Calculated properties

Crystal; Space group; Method; Remark; Result
YBeBO₅H₂; P2₁, no. 4; r2SCAN+rVV10; -; "ρ 3.85 g cm⁻³; E_compound − E_competing phases 30 meV/atom; cohesive energy (E_coh) 5.96 eV/atom"
ZnHg₂As₂; P2₁2₁2₁, no. 19; r2SCAN+rVV10; -; "ρ 8.36 g cm⁻³; cohesive energy (E_coh) 1.85 eV/atom"
SrZnBi2; I4/mmm; DFT (r2SCAN); -; "ρ 7.90 g cm⁻³; E_compound − E_competing phases 13 meV/atom; cohesive energy (E_coh) 2.49 eV/atom; DOS at the Fermi level 0.16 per eV per atom"
Cu₂SrRaO₄; P4/mmm, no. 123; r2SCAN+U; -; "ρ 7.17 g cm⁻³; E_compound − E_competing phases 51 meV/atom"
Cr₄Sr₃O₁₂; Im3̄m, no. 229; DFT-PBEsol; -; "ρ 5.33 g cm⁻³; E_compound − E_competing phases 124 meV/atom; DOS at the Fermi level 0.22 per eV per atom"
amorphous Si57Al32B11 oxide; -; r2SCAN+rVV10; a learned potential made the glass; "mass density 2.328 g cm⁻³; modulus of elasticity 67.073 GPa; average coordination number of the cations 3.968; average bond length d_avg 1.651 angstrom; formation energy -2.950 eV/atom"
SnNaF₅; C2/c, no. 15; DFT (r2SCAN); -; "ρ 3.59 g cm⁻³; E_compound − E_competing phases 0 meV/atom; cohesive energy (E_coh) 4.07 eV/atom"
Bi2NiS5; P-1; r2SCAN+rVV10; -; "ρ 5.60 g cm⁻³; E_compound − E_competing phases 118 meV/atom; cohesive energy (E_coh) 3.51 eV/atom"
TaCr₁₅Ca₁₆O₄₈; P1̄, no. 2; r2SCAN+U; -; "ρ 4.63 g cm⁻³; E_compound − E_competing phases 43 meV/atom"
Sc2Pt3Ga5; Cmc21; DFT (r2SCAN); -; "ρ 10.09 g cm⁻³; E_compound − E_competing phases 18 meV/atom; cohesive energy (E_coh) 4.83 eV/atom; DOS at the Fermi level 0.39 per eV per atom"
AgNa₂P; Cmcm, no. 63; DFT (r2SCAN); -; "ρ 3.58 g cm⁻³; E_compound − E_competing phases -58 meV/atom; cohesive energy (E_coh) 2.53 eV/atom"
Y3AlH4; P4/mmm; DFT (r2SCAN); -; "ρ 4.18 g cm⁻³; E_compound − E_competing phases -2 meV/atom; cohesive energy (E_coh) 3.88 eV/atom; DOS at the Fermi level 0.24 per eV per atom"
CuCo₅; Amm2, no. 38; DFT (r2SCAN); -; "ρ 9.21 g cm⁻³; cohesive energy (E_coh) 4.49 eV/atom; DOS at the Fermi level 0.68 per eV per atom"
amorphous Ta40Ti36Si24; -; DFT (r2SCAN); a learned potential made the glass; mass density 9.57 g cm⁻³
VCr₂Te₃; P6₃/mcm, no. 193; r2SCAN+rVV10; -; "ρ 6.46 g cm⁻³; E_compound − E_competing phases 42 meV/atom; cohesive energy (E_coh) 3.73 eV/atom; DOS at the Fermi level 0.13 per eV per atom"
Ga4GeSb2Se; I-42m; r2SCAN+rVV10; -; "ρ 5.38 g cm⁻³; E_compound − E_competing phases 26 meV/atom; cohesive energy (E_coh) 3.30 eV/atom"